Calculated properties

Compound; Symmetry; Case; Method; Remark; Result
monoclinic AlNbO4; C2/m; holes; r2SCAN + spin-orbit coupling; The holes are so heavy that they may hop rather than move in bands, which the calculation assumes; "Seebeck coefficient α for a doping density of 1e+18/cm³ at 300 K 775 uV/K; Seebeck coefficient α for a doping density of 1e+19/cm³ at 300 K 577 uV/K; Seebeck coefficient α for a doping density of 1e+20/cm³ at 300 K 380 uV/K; Seebeck coefficient α for a doping density of 1e+21/cm³ at 300 K 193 uV/K"
orthorhombic RhSr; Pnma; -; r²SCAN; -; Curie-Weiss temperature θCW 159 K
K2NiF4-type CrSr2O4; -; -; r2SCAN+DMFT at 600 K; -; smaller of the magnetic-ion shares of the valence and conduction band edge states in DMFT, taken as 0 when no gap exists or a wide band sets it 0.00 %
Fm-3m ThO2(111)/F-43m GaAs(111)A interface, lattice match 3; -; -; r2SCAN+rVV10; -; "work of separation (WoS) 1.30 J/m^2; minimum interfacial distance 2.00 angstrom; interfacial dipole -1.27 eV"
Y2Fe2O7; Fd-3m; -; r²SCAN; -; "μ_0M_s 0.75 T; spin polarization at the Fermi level 100 %"
monoclinic FeMgBiO5; P21/c; -; r2SCAN+U; -; "zz component of the Bi electric-field-gradient tensor in its principal axis system -20.2 ×10²¹ V/m²; asymmetry parameter of the electric field gradient at Bi 0.73; magnitude of CQ(Bi) 206 MHz; position of the highest-frequency peak in the bismuth NQR spectrum 32.9 MHz; zz component of the Mg electric-field-gradient tensor in its principal axis system 0.99 ×10²¹ V/m²; asymmetry parameter of the electric field gradient at Mg 0.67"
monoclinic AlBiS3; P21/c; 300 K; r2SCAN+rVV10; -; "phononic part of the thermal conductivity 1.8 W/(m K); isotopically pure κph 1.8 W/(m K); lattice thermal conductivity at a grain size of 100 nm 1.2 W/(m K); lattice thermal diffusivity (D_lat) 1.1 mm²/s; constant-volume volumetric heat capacity ρc_v 1.57 MJ/(m³ K); anharmonic phonon linewidth as a percentage of phonon frequency (weighted by heat capacity) 2.6"
rhombohedral Al3Pd4; R-3; -; r²SCAN; -; "⟨q_Bader⟩(Pd) -1.36 e; ⟨q_Bader⟩(Al) 1.81 e"